Computed values

- AuPd₂La₂ (space group Cmmm): DFT (r2SCAN) principal EFG component Vzz at the La site 6.62 ×10²¹ V/m², quadrupole asymmetry parameter for lanthanum 0.23, magnitude of the La quadrupole coupling constant 33.0 MHz, highest La NQR frequency 7.03 MHz, principal EFG component Vzz at the Pd site -15.1 ×10²¹ V/m², quadrupole asymmetry parameter for palladium 0.94
- Y2Ni3PtSi4 (space group P-4m2): DFT (r2SCAN) occupation n_4d per Y atom 2.3, barycentre of the filled part of the Y 4d band referenced to the Fermi energy -2.98 eV, occupation n_3d per Ni atom 8.9, barycentre of the filled part of the Ni 3d band referenced to the Fermi energy -2.57 eV, occupation n_5d per Pt atom 8.9, barycentre of the filled part of the Pt 5d band referenced to the Fermi energy -4.62 eV
- AgHf₂P₃O₁₂ (space group R3̄c): DFT (r2SCAN) principal EFG component Vzz at the Ag site -3.90 ×10²¹ V/m², quadrupole asymmetry parameter for silver 0.00, principal EFG component Vzz at the Hf site -1.64 ×10²¹ V/m², quadrupole asymmetry parameter for hafnium 0.00, magnitude of the Hf quadrupole coupling constant 133 MHz, highest Hf NQR frequency 28.6 MHz
- melt-quenched amorphous Ge-Se-Ga (35 at.% Se and 27 at.% Ga, balance Ge): r2SCAN with HSE06's shift (remark: a learned potential made the glass; this method failed a lab check: Tauc gap, between like materials) calculated optical gap E_opt from Tauc extrapolation 1.028 eV
- Ni₂FeTi₃ (space group P4/mmm): DFT (r2SCAN) cell volume per atom 13.3 Å³ per atom
- InZnTiZr (space group P4mm): DFT (r2SCAN) average Bader volume per Zr atom 17.1 Å^3, average Bader volume per Ti atom 13.4 Å^3, average Bader volume per Zn atom 19.8 Å^3, average Bader volume per In atom 24.8 Å^3
- SnMnMo₂N (space group P4/mmm): DFT (r2SCAN) average net Bader charge per Mo atom 0.57 e, average net Bader charge per Mn atom 0.74 e, average net Bader charge per Sn atom -0.26 e, average net Bader charge per N atom -1.61 e
- Pb5Te4Se (space group I4/mmm): r2SCAN+rVV10 mass per unit volume 8.13 g/cm^3, E_hull (compound itself excluded from the hull) 15 meV/atom, cohesive energy (E_coh) 3.33 eV/atom
- InMnMgO₄ (space group P4₁22): r2SCAN+U (remark: without LO-TO splitting) highest phonon wavenumber at q = 0 (without LO–TO splitting) 694 cm^-1
- InAgGeO₄ (space group I4̄): DFT (r2SCAN) magnitude of the O quadrupole coupling constant 5.13 MHz, highest O NQR frequency 1.36 MHz
- CaSc2S4 (space group Pnma): r2SCAN + SOC Sa (undoped, 900 K) 555 μV K⁻¹, thermopower S (undoped, b direction, 900 K) -641 μV K⁻¹
- Ba4BiSbN (space group I4mm): r2SCAN+rVV10 ρλ along the worst axis 249 ×10⁻¹⁶ Ω m², current spin polarization -68 %
- GaZnFe (space group P3̄m1): DFT (r2SCAN) net magnetic moment μ 0.00 μB/atom
- CeBr₈ (space group C2/c): r2SCAN+rVV10 VB1–VB2 splitting 0.13 eV
- t-ZrO₂ (101)/MoS₂ monolayer stack: r2SCAN+rVV10 (remark: an idealized interface; this method failed its lab check) inverse areal capacitance of the interface with ions held fixed 10.8 m²/F, extra SiO₂-equivalent thickness with electronic screening only 3.7 Å
- Ir5B4 (space group P63/mmc): DFT (r2SCAN) mean onsite force constant of the iridium atoms 291 N/m, mean onsite force constant of the boron atoms 141 N/m
- Sr₂FrIO₆ (space group R3): DFT (r2SCAN) cell volume per atom 18.2 Å³ per atom
- Na2AgSn2 (space group I41/amd): r2SCAN+rVV10 shear modulus 23 GPa, Young's modulus 57 GPa
- Hf2AuP (space group R-3m): DFT (r2SCAN) DOS at the Fermi level 0.36 per eV per atom
- CdK₂Cl₄ (space group C2/m): hybrid DFT (HSE06) cell volume per atom 28.5 Å³ per atom
- Ba4SbAsO (space group I4mm), at 300 K: r2SCAN+rVV10 median phonon mean free path for heat conduction 13 nm, thermal-conductivity-weighted median phonon group velocity 1.8 km/s, τ_median of heat-conducting phonons 6.7 ps
- TiP₂S₆ (space group R3): r2SCAN and r2SCAN+rVV10 ordinary refractive index 2.932, n (E ∥ c) 2.290
- TaCr₃Cu₂S₈ (space group R3̄m), (011̄2)-oriented surface, terminated by half a layer of Cu over Cr₂S₄ and, on the other side, terminated by half a layer of Cu over CrTaS₄: DFT (r2SCAN) averaged surface energy E_surf 0.74 J/m2, mean surface stress (fxx + fyy)/2 (tension positive) 0.2 N/m
- BaFe₂P₂O₇F₂ (space group Pmmn): r2SCAN+U largest phonon frequency in the Brillouin zone 1207 cm^-1, ωLO,max at Γ 1203 cm^-1, average phonon frequency ⟨ω⟩ 421 cm^-1, Debye temperature from the first moment of the phonon density of states 807 K, largest phonon band gap 182 cm^-1, ZPVE 78.2 meV/atom
- TaMo3 (space group P-1), Nb substituting for Mo (site 3 of 4), 1 in 24: SG4 D(E) averaged from about 0.4 eV below to about 0.4 eV above EF 0.504 states/eV per atom
- InLa₃O₆ (space group Cmc2₁): DFT (r2SCAN) largest linear electro-optic coefficient 2.71 pm/V, max. electro-optic FOM (n³r) 24.6 pm/V, maximum electro-optic figure of merit n³r/ε (ε along the field) 1.42 pm/V
- Fm-3m MgO(100) on Fd-3m C(110), fit 2: r2SCAN+rVV10 shortest distance across the interface 2.98 Å
- tin monoxide (space group Pbcm), hole carriers: HSE06 + SOC maximum PF/τ at 300 K 23 ×10¹⁰ W/(m K² s), maximum PF/τ at 600 K 51 ×10¹⁰ W/(m K² s), maximum PF/τ at 900 K 74 ×10¹⁰ W/(m K² s)
- In₂Sc₃BiN₆ (space group P3m1): DFT (LDA) cell volume per atom 12.2 Å³ per atom
- I41/amd Sn(110) on Pm-3m LiTl(111): r2SCAN+rVV10 interface separation energy 1.40 J/m2, shortest distance across the interface 2.82 Å, contact potential difference 1.33 eV
- cubic TiIr₃ (100)/tetragonal Cu₂ZnGeSe₄ (001) stack: r2SCAN+rVV10 (remark: this method failed a lab check: work of separation) interface separation energy 2.95 J/m2
- Pu₂InCsCl₈ (space group P2/m): r2SCAN+rVV10 size of the spin moment per plutonium atom with spin-orbit interaction included 4.50 μ_B